Simulation summary

Crystal; Space group; Theory; Result; observed
rhombohedral Li2 O6 Pa1 U1; R-3, no. 148; r2SCAN; "E_above_hull 22 meV/atom; cohesive energy of the solid 6.48 eV per atom; density 7.40 g/cc; ΔHf (incl. SOC) -3.306 eV per atom"; -
orthorhombic O3 Pb1 Zr1; Imma, no. 74; r2SCAN; "E_above_hull 47 meV/atom; cohesive energy of the solid 6.10 eV per atom; density 8.13 g/cc; ΔHf (incl. SOC) -2.631 eV per atom"; O3 Pb1 Zr1 (Pbam): density = 8.3 g/cm³
rhombohedral Cu3 F12 Fr2 Sn1; R-3m, no. 166; r2SCAN+U; "E_above_hull 0.0 meV/atom; density 5.42 g/cc; ΔHf (incl. SOC) -2.440 eV per atom"; -
trigonal F6 Ga1 Na1 Pb1; P312, no. 149; r2SCAN; "E_above_hull 16 meV/atom; cohesive energy of the solid 4.17 eV per atom; density 5.16 g/cc; ΔHf (incl. SOC) -2.794 eV per atom"; -